First-principles data

crystal	symmetry	functional	result
C42H18F8O4	P-1	r2SCAN+rVV10	hole effective mass along a direction 6° from [1−10] 39 m0
AlMgO5P	P2_1/c	r²SCAN	effective hole mass along a direction tilted 24° from the c axis 4.3 m0; b-axis hole mass mh,b 5.6 m0; hole eff. mass (24° from bc-plane normal) 6.4 m0
SnSiO3	P2/c	r²SCAN	b-axis hole mass mh,b 1.8 m0; mh* along c 3.8 m0